| Compound | Symmetry | System | Theory | Remark | Result |
|---|---|---|---|---|---|
| zinc vanadium oxide ZnV3O8 | Iba2 | element: V | PBEsol+U+V | - | mean linear-response U 6.68 eV; linear-response inter-site V averaged over the ligands 1.43 eV; d character of the VBM (PBEsol+U+V) 10 % |
| calcium hexafluoroarsenate | P-4m2 | - | r2SCAN+rVV10 | - | mass per unit volume 3.33 g/cm³ |
| Nd-Co-In compound NdCo2In | Pmma | - | DFT (r2SCAN) | - | DOS at the Fermi level 0.58 per eV per atom |
| MnSr2SbO6 | I4/m | - | r2SCAN+U | - | m_e* in the ab plane 1.6 m0; electron effective mass along the c axis 0.65 m0 |
| Y6SiAs2Te3 | C2/m | - | r2SCAN+rVV10 | - | computed fundamental gap including spin–orbit effects 0.00 eV |
| FeAs2O6 | C2/m | at 300 K | r2SCAN+U | - | phonon frequency below which 50% of the heat is carried for a grain size of 100 nm 124 cm-1; phonon frequency below which 90% of the heat is carried for a grain size of 100 nm 383 cm-1 |
| LaV0.25Sc0.75O3 | Pnma | randomly substituted solid solution | hybrid DFT (HSE06) | - | computed bandgap 2.96 eV |
| W4Te7S | Pm | +1.5% biaxial strain in the (001) plane | TM | - | near-Fermi-level density of states (DOS, window half-width ≈ 0.4 eV) 0.290 states/eV per atom |
| Sr2CaMoO6 | P21/c | Li on Ca's site | r2SCAN with HSE06 band edges | - | ZPL energy for electron capture by the 0 charge state 2.65 eV; lattice relaxation energy for electron capture by the 0 charge state 1.34 eV; average phonon energy for electron capture in charge state 0 47 meV; S (Huang–Rhys, lower bound) for e⁻ capture at q = 0 28.5; classical barrier height E_b for radiationless electron capture at defect charge 0 0.32 eV; emission peak energy for radiative electron capture in charge state 0 1.31 eV |
| Pb4SeBr6 | Imm2 | - | r2SCAN and r2SCAN+rVV10 | has imaginary modes | ε_inf 6.16; RI 2.48; birefringence Δn 0.112; sub-bandgap reflectance 0.181; optical polarizability 50.8 Å³ per formula unit; ω_LO,max 203 cm-1 |
| hafnium zirconium sulfide HfZr3S8 | P2/m | ultrathin sheet, 2 layers | MACE-MPA-0+D3(BJ) (machine-learned potential) | - | cleaving energy 0.41 J m⁻² |
| Au-Cu-Ga compound Au2CuGa | P4/mmm | - | WC | - | wavenumber of the lowest-lying optical phonon at the Brillouin zone centre (negative if imaginary) 53.58 cm-1 |
| Rh4GeAs3 | Pm | - | DFT (r2SCAN) | - | bare plasma frequency ω_pl 2.95 eV; rms electron group velocity at E_F 3.56 ×10⁵ m/s; product of electrical resistivity ρ and carrier mean free path λ 23.6 ×10⁻¹⁶ Ω m²; ħω_p,min 2.14 eV; largest principal plasma frequency 3.46 eV; ρ × λ (best axis) 18.7 ×10⁻¹⁶ Ω m² |
| La-Ag-Au compound La5AgAu4 | P4/mmm | - | DFT (r2SCAN) | - | worst-axis resistivity scaling figure of merit ρ_0 × λ 15.0 ×10⁻¹⁶ Ω m² |
| thallium cadmium chromium chloride TlCdCrCl6 | P312 | - | hybrid DFT (HSE06) | doubtful: it includes the strain energy of another functional's geometry | enthalpy of formation -1.27 eV per atom |
| barium silver chromium selenide BaAgCrSe3 | P21/m | at 300 K | DFT (r2SCAN) | - | lattice thermal conductivity along the a axis within a single 100 nm grain 0.59 W/(m·K); phonon thermal conductivity in the b direction inside one 100 nm grain 1.2 W/(m·K); phonon thermal conductivity in the c direction inside one 100 nm grain 0.56 W/(m·K) |
| silver copper hafnium selenide AgCuHfSe3 | Cmcm | - | DFT (r2SCAN) | - | hull distance 60 meV atom⁻¹; cohesive energy (E_coh) 4.24 eV per atom; mass per unit volume 7.85 g/cm³; ΔE_f with SOC -0.789 eV per atom |
| TiGeTe4 | Cmc21 | ultrathin sheet, 2 layers | rVV10 | - | surface IP 4.74 eV |
| iron boride Fe4B3 | Pnma | - | DFT (r2SCAN) | - | saturation magnetization 1.65 T; spin polarization P at the Fermi energy -35 % |
| Sc-Ti-Ir compound ScTi5Ir6 | Immm | - | DFT (r2SCAN) | - | stiffness matrix element C11 329 GPa; stiffness matrix element C12 159 GPa; stiffness matrix element C13 194 GPa; stiffness matrix element C22 369 GPa; stiffness matrix element C23 170 GPa; stiffness matrix element C33 323 GPa |
| Na3ScAl2Se6 | C2/m | - | DFT (r2SCAN) | - | volume per atom 21.7 A^3/atom |
| Au2AsP2 | C2/m | electrons | r2SCAN + spin-orbit coupling | The undoped crystal's own electrons and holes change the coefficient by 10 μV/K or more up to 10¹⁹ per cm³ at 300 K, up to 10²⁰ at 600 K and up to 10²⁰ at 900 K, and the second set's often at heavier doping and lower temperature too. Those values hang on the overlap, and on giving electrons and holes the same relaxation time. r2SCAN can close a real gap. HSE06 gives these bands no gap | Seebeck coefficient at 900 K and a carrier concentration of 1e+18 cm⁻³ -4 μV/K; Seebeck coefficient at 900 K and a carrier concentration of 1e+19 cm⁻³ -11 μV/K; Seebeck coefficient at 900 K and a carrier concentration of 1e+20 cm⁻³ -67 μV/K; Seebeck coefficient at 900 K and a carrier concentration of 1e+21 cm⁻³ -71 μV/K |
| Zr2TiNi2Pd2As4 | Pm | - | HSE06 + spin-orbit coupling | - | thermoelectric power of the undoped crystal along its lowest-resistivity direction at 300 K 8 μV/K; thermoelectric power of the undoped crystal along its lowest-resistivity direction at 600 K 23 μV/K; thermoelectric power of the undoped crystal along its lowest-resistivity direction at 900 K 33 μV/K; S (undoped, second-best conducting axis, 300 K) -5 μV/K; S (undoped, second-best conducting axis, 600 K) -22 μV/K; S (undoped, second-best conducting axis, 900 K) -40 μV/K |
| C14H14O2S | Pc | - | r2SCAN+rVV10 | - | stiffness matrix element C44 7.6 GPa; stiffness matrix element C55 7.0 GPa; stiffness matrix element C66 4.8 GPa; stiffness matrix element C15 0.4 GPa; stiffness matrix element C25 0.6 GPa; stiffness matrix element C35 -2.5 GPa |